Computed values

| Compound | Space group | System | Functional | Proportion of heat-carrying phonon scattering due to 4-phonon interactions at 300 K (Peierls-Boltzmann equation, HSE06 hybrid functional) [%] | Thermal-conductivity-weighted median phonon mean free path at 300 K from HSE06 BTE calculations [nm] |
|---|---|---|---|---|---|
| Sr2MnHfO6 | I4/m | temperature: 300 | HSE06 hybrid DFT | 16.4 | 2.6 |